First-principles data

Crystal, Symmetry, Theory, Remark, Result
intermetallic LiTiPtGa, "F-43m, No. 216", r2SCAN, -, unit-cell volume (16 atoms) 226.5 Å³
Hg2USe2, C2/m, r2SCAN+rVV10, -, unit-cell volume 282.6 Å³; number of formula units Z 2; volume per atom 28.26 Å³
CdMgSeTe3Zn2, "Pm, No. 6", PBE, -, unit-cell volume 245.2 Å³; number of formula units Z 1; volume per atom 30.66 Å³
hafnium iron silicide HfFeSi, "P-62m, No. 189", r2SCAN, -, unit-cell volume (9 atoms) 132.8 Å³
YBiO2Br2, P4mm, r2SCAN+rVV10, -, unit-cell volume 122.1 Å³; number of atoms in the cell 6; volume per atom 20.35 Å³
V5CrPd2, P-4m2, rev-vdW-DF2, doubtful, unit-cell volume (Z = 1) 107.9 Å³
rhenium cobalt silicide Re2CoSi, "F-43m, No. 216", RPBE, -, unit-cell volume 217.2 Å³; number of atoms in the cell 16
MoRh2Si, P4/mmm, PBEsol, -, unit-cell volume (Z = 1) 53.51 Å³
vanadium ruthenium boride VRu2B, "P2_1/m, No. 11", r2SCAN, -, unit-cell volume 902.4 Å³; number of formula units Z 20
2H-tantalum disulfide, -, r2SCAN+rVV10, -, unit-cell volume 116.3 Å³; number of atoms in the cell 6
scandium zinc titanium oxide Sc2ZnTiO6, "R-3, No. 148", HSE06, -, "unit-cell volume (hexagonal axes, 30 atoms) 337.1 Å³; volume per atom 11.24 Å³"
KAgCdSeS, P-1, SOGGA, -, unit-cell volume (Z = 2) 261.6 Å³
Ag2LaSSbTe3, "Pm, No. 6", HSE06, -, unit-cell volume 232.3 Å³; number of formula units Z 1; volume per atom 29.04 Å³
Sr6SiGeO2, Imm2, HISS, -, unit-cell volume 507.9 Å³; number of formula units Z 2
intermetallic Fe2Co4Ni3Pd, "P1, No. 1", EAM (force field), -, unit-cell volume 115.8 Å³; number of atoms in the cell 10
intermetallic TaMo5, "Cmmm, No. 65", r2SCAN+SOC, -, unit-cell volume 191.7 Å³; number of atoms in the cell 12